Within r2SCAN+rVV10, Cd6InSb4I3 (R3) is found to have a unit cell volume (hexagonal axes) of 1534 Å³, a number of atoms in the cell of 42 and a volume per atom of 36.53 Å³. Ti$_{6}$NiRh$_{5}$ (Immm, no. 71) was studied in r2SCAN, where its unit cell volume (24 atoms) equals 348.0 Å³.